Simulation summary

KNiCrF6 in F-43m (transition: Curie) was studied in r²SCAN+U fit to orders, where its TC^MFA (total-energy mapping) equals 141 K, its Curie–Weiss temperature ΘCW from exchange parameters fitted to magnetic orderings equals 134 K, its magnon band width W_mag (fit to spin configurations) equals 61 meV and its spin-wave stiffness D from energy mapping equals 68 meV Å². Within r²SCAN+U fit to orders, mean field, the lithium chromium oxide LiCr₂O₄ in Pmc2₁, #26 (transition: Curie) is found to have a TC^MFA (total-energy mapping) of 695 K. CrF2 in P21/c was studied in r²SCAN+U fit to orders, mean field, where its TC^MFA (total-energy mapping) equals 47 K. Within r²SCAN+U fit to orders, mean field, V2O3F in Amm2 is found to have a TC^MFA (total-energy mapping) of 310 K. AsCr₂O₆Sb in R3, #146 (transition: Curie) was studied in r²SCAN+rVV10 fit to orders, mean field, where its TC^MFA (total-energy mapping) equals 424 K. Within r²SCAN+rVV10 fit to orders, mean field, Rb2CrCl4 in Cmce is found to have a TC^MFA (total-energy mapping) of 491 K.